First-principles data

r2SCAN gives tetragonal Zr4IrAu (P4/mmm) an E_above_hull of 54 meV per atom, an energy of cohesion of 6.11 eV/atom, a density of states at the Fermi energy of 0.59 per eV per atom, a band-structure Sommerfeld coefficient γ_band of 8.28 mJ/(mol K²), a crystal density of 10.28 g/cc and a ΔH_f (incl. SOC) of -0.560 eV/atom.
r2SCAN predicts that CaScAgIn (F-43m) has an E_above_hull of 61 meV per atom, an energy of cohesion of 3.22 eV/atom, a density of states at the Fermi energy of 0.58 per eV per atom, a band-structure Sommerfeld coefficient γ_band of 5.44 mJ/(mol K²) and a crystal density of 5.40 g/cc.
r2SCAN gives Ni6RhZn (Fmmm) an E_above_hull of 56 meV per atom, an energy of cohesion of 4.41 eV/atom, a density of states at the Fermi energy of 0.83 per eV per atom, a band-structure Sommerfeld coefficient γ_band of 15.68 mJ/(mol K²) and a crystal density of 9.57 g/cc.
r2SCAN predicts that trigonal Sc3Rh4Ga2 (P-3m1) has an E_above_hull of 86 meV per atom, an energy of cohesion of 5.32 eV/atom, a density of states at the Fermi energy of 0.45 per eV per atom, a band-structure Sommerfeld coefficient γ_band of 9.54 mJ/(mol K²) and a crystal density of 8.11 g/cc.
r2SCAN gives monoclinic PdAuO2 (C2/m) an E_above_hull of 41 meV per atom, an energy of cohesion of 3.64 eV/atom, a density of states at the Fermi energy of 0.10 per eV per atom, a band-structure Sommerfeld coefficient γ_band of 0.92 mJ/(mol K²), a crystal density of 10.04 g/cc and a ΔH_f (incl. SOC) of -0.338 eV/atom.
r2SCAN predicts that orthorhombic Y3ZnGa (Cmcm) has an E_above_hull of 54 meV per atom, an energy of cohesion of 3.77 eV/atom, a density of states at the Fermi energy of 0.62 per eV per atom, a band-structure Sommerfeld coefficient γ_band of 7.30 mJ/(mol K²) and a crystal density of 5.36 g/cc.
r2SCAN predicts that monoclinic Sc6Zr2O (C2/m) has an E_above_hull of 59 meV per atom, an energy of cohesion of 4.93 eV/atom, a density of states at the Fermi energy of 1.09 per eV per atom, a band-structure Sommerfeld coefficient γ_band of 23.13 mJ/(mol K²) and a crystal density of 4.05 g/cc.
r2SCAN predicts that monoclinic Tm2Cr2C3 (C2/m) has an E_above_hull of 0.0 meV per atom, a density of states at the Fermi energy of 0.36 per eV per atom, a band-structure Sommerfeld coefficient γ_band of 5.95 mJ/(mol K²), a crystal density of 8.75 g/cc and a net magnetic moment excluding 4f moments of 0.00 μB per formula unit.
r2SCAN gives monoclinic ordered Mg0.5Zn1.5Pd (C2/c) an E_above_hull of 40 meV per atom, an energy of cohesion of 2.85 eV/atom, a density of states at the Fermi energy of 0.29 per eV per atom, a band-structure Sommerfeld coefficient γ_band of 2.01 mJ/(mol K²) and a crystal density of 8.24 g/cc.
r2SCAN gives orthorhombic MgAgSb (Pnma) an E_above_hull of 46 meV per atom, an energy of cohesion of 2.62 eV/atom, a density of states at the Fermi energy of 0.07 per eV per atom, a band-structure Sommerfeld coefficient γ_band of 0.48 mJ/(mol K²), a crystal density of 6.27 g/cc and a ΔH_f (incl. SOC) of -0.240 eV/atom.
r2SCAN gives L12 PdPt3 an E_above_hull of 0.0 meV per atom, an energy of cohesion of 5.31 eV/atom, a density of states at the Fermi energy of 1.55 per eV per atom, a band-structure Sommerfeld coefficient γ_band of 14.64 mJ/(mol K²), a crystal density of 18.91 g/cc and a ΔH_f (incl. SOC) of -0.035 eV/atom.
r2SCAN gives trigonal BaCuO2 (P3121) an E_above_hull of 91 meV per atom, an energy of cohesion of 4.68 eV/atom, a density of states at the Fermi energy of 0.09 per eV per atom, a band-structure Sommerfeld coefficient γ_band of 0.84 mJ/(mol K²) and a crystal density of 5.90 g/cc.